Simulation summary

## Mo<sub>3</sub>AsP<sub>2</sub> [P-62c]
PET-OMat-S (machine-learned potential) results
V/N: 15.1 Å³/atom

## Pa<sub>3</sub>PuO<sub>8</sub> [Pm-3m]
r²SCAN+U results
V/N: 13.6 Å³/atom

## CaFeSb2O6 [R3]
MACE-MPA-0 (machine-learned potential) results
V/N: 13.7 Å³/atom

## Ga<sub>4</sub>AsPSb<sub>2</sub> [I-4], +1.5% uniaxial strain along [100]
GGA-PBEsol results
V/N: 24.8 Å³/atom

## Au<sub>0.75</sub>Ta<sub>0.25</sub> [Im-3m], disordered solid solution
r2SCAN meta-GGA results
remark: The cell didn't keep the structure that is given, since its atoms lie 0.41 Å (rms) from their sites and it was strained by 12%, so its values are those of a distorted form
V/N: 17.5 Å³/atom

## FePt<sub>2</sub>Ag [R-3m]
r2SCAN meta-GGA results
V/N: 15.1 Å³/atom

## Ir<sub>2</sub>Cu [P2/m]
GGA-PBEsol results
V/N: 13.4 Å³/atom

## HfScZn<sub>4</sub> [P6<sub>3</sub>mc]
r2SCAN meta-GGA results
V/N: 16.3 Å³/atom

## Li<sub>4</sub>Co<sub>3</sub>Ti<sub>3</sub>Sn<sub>2</sub>O<sub>16</sub> [Cm]
r²SCAN+U results
V/N: 10.2 Å³/atom

## Ti2Ag5B2 [Pmmn]
r2SCAN meta-GGA results
V/N: 14.4 Å³/atom

## AgInSiS<sub>4</sub> [I-4]
r2SCAN meta-GGA results
V/N: 24.2 Å³/atom

## TiRuCoGa [F-43m]
DFT-LDA results
V/N: 12.5 Å³/atom